DFT results

Compound  Symmetry  Method  Result
tetragonal Mn₂Pd₉Bi  P4/mmm  DFT-r2SCAN  resistivity times mean free path along worst axis 18.1 ×10⁻¹⁶ Ω m²; spin polarisation of current 20 %
orthorhombic ordered BaIn₀.₅Al₀.₅  Amm2  DFT-r2SCAN  resistivity times mean free path along worst axis 73.1 ×10⁻¹⁶ Ω m²
monoclinic Sc₆CuZn₃  P2₁/m  DFT-r2SCAN  resistivity times mean free path along worst axis 35.6 ×10⁻¹⁶ Ω m²
trigonal SrMnSbO₆  P312  r2SCAN+U  resistivity times mean free path along worst axis 99.1 ×10⁻¹⁶ Ω m²; spin polarisation of current 100 %